{"formula": "Mg2Ni3Si5", "sg": "Ibam", "case": "no spin", "xc": "r2SCAN", "E_f [eV/atom]": -0.32}